DFT results

r2SCAN+rVV10 run on Zr₅P₃Te₄ [P3̄m1] finished: calculated density = 6.09 g/cc, E_compound − E_competing phases = 6 meV/atom, crystal binding energy relative to isolated atoms = 5.54 eV/atom, density of states at the Fermi level = 0.27 per eV per atom
HSE06+D3 run on InSbO2 [Imma] finished: calculated density = 6.50 g/cc, E_compound − E_competing phases = 277 meV/atom
r2SCAN+U run on lithium chromium fluoride LiCrF₄ [Cmmm] finished: calculated density = 3.53 g/cc, E_compound − E_competing phases = 7 meV/atom
PBE run on Sc-Cu-In compound ScCu₄In [F4̄3m] finished: calculated density = 7.70 g/cc, E_compound − E_competing phases = -55 meV/atom, crystal binding energy relative to isolated atoms = 3.69 eV/atom, density of states at the Fermi level = 0.08 per eV per atom
rev-vdW-DF2 run on CrB-type SrSi [Cmcm] finished: calculated density = 3.54 g/cc, E_compound − E_competing phases = -47 meV/atom, density of states at the Fermi level = 0.36 per eV per atom [observed: density 3.47 g/cm³ (CrB type (CaSi isotype), single crystal, X-ray density)]
PBEsol run on niobium vanadium cobalt silicide NbVCo₂Si₂ [Pmn2₁] finished: calculated density = 7.11 g/cc, density of states at the Fermi level = 0.36 per eV per atom
rev-vdW-DF2 run on WI₄F₂ [I4/mmm], NM calculation finished: calculated density = 5.20 g/cc, density of states at the Fermi level = 0.319 per eV per atom
r²SCAN run on barium platinum hydride Ba₂PtH₄ [I4/mmm] finished: calculated density = 6.44 g/cc, E_compound − E_competing phases = -1 meV/atom, crystal binding energy relative to isolated atoms = 3.42 eV/atom
r²SCAN run on AgIO₃ [P2₁/c] finished: calculated density = 6.00 g/cc, crystal binding energy relative to isolated atoms = 2.82 eV/atom [observed: AgIO3 (orthorhombic, Pca21): density 5.89 g/cm³]
r²SCAN run on Li-Pb compound Li₃Pb₂ [I4/mmm] finished: calculated density = 6.85 g/cc, crystal binding energy relative to isolated atoms = 2.38 eV/atom, density of states at the Fermi level = 0.366 per eV per atom
PBE run on BaTi6S8 [R-3] finished: calculated density = 3.66 g/cc, E_compound − E_competing phases = 126 meV/atom, crystal binding energy relative to isolated atoms = 5.32 eV/atom, density of states at the Fermi level = 0.78 per eV per atom
r2SCAN+rVV10 run on copper vanadium selenide CuVSe₂ [I4̄2d] finished: calculated density = 5.22 g/cc, E_compound − E_competing phases = 178 meV/atom, crystal binding energy relative to isolated atoms = 4.18 eV/atom
r²SCAN run on KCu2NbS4 [Pma2] finished: calculated density = 3.16 g/cc, E_compound − E_competing phases = 8 meV/atom, crystal binding energy relative to isolated atoms = 4.35 eV/atom
r²SCAN run on Na2PdH6 [P-3m1] finished: calculated density = 2.51 g/cc, E_compound − E_competing phases = 56 meV/atom, crystal binding energy relative to isolated atoms = 2.44 eV/atom
PBE run on rubidium scandium oxide RbScO₂ [R3̄m] finished: calculated density = 4.50 g/cc, E_compound − E_competing phases = -5 meV/atom, crystal binding energy relative to isolated atoms = 5.43 eV/atom
r²SCAN run on SrCuBiF [P4/nmm] finished: calculated density = 7.25 g/cc, E_compound − E_competing phases = 112 meV/atom, crystal binding energy relative to isolated atoms = 3.96 eV/atom, density of states at the Fermi level = 0.21 per eV per atom
r²SCAN run on ScVSi [P4/nmm] finished: calculated density = 4.14 g/cc, crystal binding energy relative to isolated atoms = 5.14 eV/atom, density of states at the Fermi level = 0.499 per eV per atom
r2SCAN+rVV10 run on cubic BiNa₃ finished: calculated density = 4.27 g/cc, E_compound − E_competing phases = 10 meV/atom, crystal binding energy relative to isolated atoms = 1.97 eV/atom [observed: BiNa3 (hexagonal, P63/mmc): density 3.7 g/cm³ (calculated density)]
r²SCAN run on Zr5PdSb3 [P63/mcm] finished: calculated density = 8.08 g/cc, E_compound − E_competing phases = -40 meV/atom, crystal binding energy relative to isolated atoms = 5.30 eV/atom, density of states at the Fermi level = 0.60 per eV per atom
r²SCAN run on La-Ir-Pt-Be compound LaIr₃PtBe₄ [I4mm] finished: calculated density = 12.39 g/cc, crystal binding energy relative to isolated atoms = 5.80 eV/atom, density of states at the Fermi level = 0.28 per eV per atom
r2SCAN+rVV10 run on Rh₂TlSbO₆ [P6₃/m] finished: calculated density = 6.53 g/cc, E_compound − E_competing phases = 30 meV/atom, crystal binding energy relative to isolated atoms = 4.54 eV/atom
r²SCAN run on Rh2FeSn [I4/mmm] finished: calculated density = 10.57 g/cc, crystal binding energy relative to isolated atoms = 5.09 eV/atom, density of states at the Fermi level = 0.26 per eV per atom
r²SCAN run on La2Al3 [Cmcm] finished: calculated density = 4.33 g/cc, E_compound − E_competing phases = 41 meV/atom, crystal binding energy relative to isolated atoms = 4.20 eV/atom, density of states at the Fermi level = 0.56 per eV per atom
r2SCAN+rVV10 run on Mn4Rh3Te4 [I-42m] finished: calculated density = 7.81 g/cc, crystal binding energy relative to isolated atoms = 4.19 eV/atom, density of states at the Fermi level = 0.369 per eV per atom
PBEsol run on Ag-Sn compound Ag₃Sn [P3̄m1] finished: calculated density = 9.770 g/cc, mean nearest-neighbour distance = 2.864 Å, lattice parameter a = 3.072 Å, c-axis length = 9.197 Å, Sn-site bond length averaged over the 12 nearest neighbours = 3.029 Å [observed: Ag3Sn (Pmmn): density 9.83 g/cm³ (aged filings)]
r²SCAN run on CeY3S6 [P21/m] finished: calculated density = 4.16 g/cc, E_compound − E_competing phases = -11 meV/atom, crystal binding energy relative to isolated atoms = 5.83 eV/atom
PBE run on Ca2FeH6 [Fm-3m] finished: calculated density = 2.73 g/cc, E_compound − E_competing phases = -168 meV/atom, crystal binding energy relative to isolated atoms = 3.03 eV/atom
r²SCAN run on PbBi2Nb2O9 [I4/mmm] finished: calculated density = 8.38 g/cc, E_compound − E_competing phases = 29 meV/atom, crystal binding energy relative to isolated atoms = 5.40 eV/atom
r2SCAN+rVV10 run on BiSbI2 [C2/m] finished: calculated density = 6.18 g/cc, E_compound − E_competing phases = 32 meV/atom, crystal binding energy relative to isolated atoms = 2.37 eV/atom
r2SCAN+D4 run on AsOF₃ [R3m] finished: calculated density = 3.66 g/cc
r²SCAN run on barium zinc oxide BaZnO₂ [P3₁21] finished: calculated density = 5.80 g/cc, E_compound − E_competing phases = -11 meV/atom, crystal binding energy relative to isolated atoms = 4.56 eV/atom
r2SCAN+rVV10 run on cesium palladium platinum selenide Cs₂PdPt₂Se₄ [Fmmm] finished: calculated density = 6.99 g/cc, E_compound − E_competing phases = -4 meV/atom, crystal binding energy relative to isolated atoms = 4.06 eV/atom